Within r2SCAN with HSE06 band edges, a substitutional Eu impurity at the La site in orthorhombic lanthanum tantalate (remark: The perfect crystal gains by a distortion that a defect or a carrier set off in another calculation, so it is probably unstable at 0 K, and these numbers are for the undistorted form) is found to have an emission width at 300 K (hole capture at charge -1) of 0.51 eV.
A substitutional Ca impurity at the Si site in 4H-silicon carbide (2a (0, 0, 0)) was studied in DD-RSH-CAM (remark: further charges may be stable), where its emission width at 300 K (hole capture at charge -2) equals 0.41 eV.
A substitutional N impurity at the S site in Lu5GaS9 (P-1) (2i site at (0.48, 0.33, 0.04)) was studied in r2SCAN with HSE06 band edges, where its emission width at 300 K (electron capture at charge 0) equals 0.39 eV.
P vacancy in Ga3AlP4 (P-43m) was studied in r2SCAN with HSE06 band edges (remark: further charges may be stable), where its emission width at 300 K (hole capture at charge 0) equals 0.38 eV.
A substitutional Cl impurity at the O site in scheelite-type dysprosium niobate was studied in r2SCAN with HSE06 band edges, where its emission width at 300 K (hole capture at charge 0) equals 0.63 eV.
H in an interstitial position in SrO2 (strontium peroxide) (C2/c) was studied in r2SCAN with HSE06 band edges, where its emission width at 300 K (electron capture at charge 0) equals 0.64 eV.
Li on Pb's site in Na2PbI4 (Cmmm) was studied in r2SCAN+rVV10 with HSE06 band edges (remark: further charges may be stable), where its emission width at 300 K (electron capture at charge 0) equals 0.56 eV.
Within r2SCAN with HSE06 band edges, K on Ba's site in Ba6SrZr(BO3)6 (R-3) (remark: further charges may be stable) is found to have an emission width at 300 K (electron capture at charge 0) of 0.78 eV.